Simulation summary

We ran r²SCAN on Rb2TiI6O18 (No. 148) (at 600 K) and found that its a-axis lattice thermal conductivity is 0.91 W/m·K, its lattice thermal conductivity along the b axis is 0.91 W/m·K and its lattice part of the thermal conductivity along c is 0.92 W/m·K.

When Heusler GaMnCo2(110) surface (6.0 Å film) is calculated with PBEsol, the average nearest-neighbour interatomic distance is 2.395 angstrom, the film thickness measured between the outermost atomic centers is 4.296 angstrom and the shortest interatomic contact is 2.343 angstrom.

When PdRh2Se4 (palladium rhodium selenide) (No. 12) is calculated with r²SCAN, the plasma frequency is 3.22 eV, the RMS Fermi velocity is 3.82 ×10⁵ m/s, the product of electrical resistivity ρ and carrier mean free path λ is 19.7 ×10⁻¹⁶ Ω m², the minimum plasma frequency is 2.67 eV, the largest intraband plasma frequency is 3.59 eV and the resistivity scaling figure of merit ρλ for the best axis is 16.4 ×10⁻¹⁶ Ω m².

We ran r²SCAN on the (111) surface of ScNi2 (Fd-3m) (no spin) and found that its surface energy per unit area is 2.1 J m-2.

We ran HSE06+SOC on CuGa3As2Te2 (P-4m2) and found that its intrinsic thermopower at 600 K is -398 μV K⁻¹ and its intrinsic thermopower at 900 K is -298 μV K⁻¹.

We ran r²SCAN with HSE06 band edges on an Ag vacancy in AgBO2 (No. 9) (in equilibrium with the phases into which the crystal would decompose) (remark: further charges may be stable) and found that its formation energy ΔEf with the Fermi level at the center of the bandgap is 0.05 eV.

When intermetallic TiIr3Al2 (No. 123) is calculated with r²SCAN, the average volume of titanium atoms by Bader partitioning is 9.0 Å^3, the average volume of iridium atoms by Bader partitioning is 22.1 Å^3 and the average volume of aluminum atoms by Bader partitioning is 4.2 Å^3.

We ran r²SCAN+rVV10 shifted to the HSE06 gap on CsInSb (cesium indium antimonide) (No. 12) and found that its calculated offset of the absorption onset above the band gap is 0.27 eV, its threshold energy for direct absorption of 10 per micrometer is 1.63 eV, its absorption coefficient at 589 nm from direct transitions is 23 per μm and its ideal solar cell efficiency for a 0.5 μm thick absorber with direct absorption only is 14.4 %.

When a (0001) slab of pilsenite (Bi4Te3) (No. 166) (top layer Bi, then Bi) is calculated with r²SCAN+rVV10, the electron work function is 4.5 eV.

We ran AM05 on Mg2ZnTe3 (magnesium zinc telluride) (No. 164) and found that its E_form is -0.6 eV per atom.

We ran r²SCAN on intermetallic Hf3Zr3ZnBi2 (No. 189) and found that its Im ε_inter at ħω = 0.5 eV is 31, its Im ε_inter at ħω = 0.75 eV is 27, its Im ε_inter at ħω = 1 eV is 28, its Im ε_inter at ħω = 1.25 eV is 25, its Im ε_inter at ħω = 1.5 eV is 23 and its Im ε_inter at ħω = 2 eV is 19.

We ran r²SCAN on Ir4Ca2GeSi3 (No. 115) and found that its plasma frequency is 4.05 eV, its RMS Fermi velocity is 4.98 ×10⁵ m/s, its product of electrical resistivity ρ and carrier mean free path λ is 16.5 ×10⁻¹⁶ Ω m², its minimum plasma frequency is 2.03 eV, its largest intraband plasma frequency is 4.74 eV and its resistivity scaling figure of merit ρλ for the best axis is 12.2 ×10⁻¹⁶ Ω m².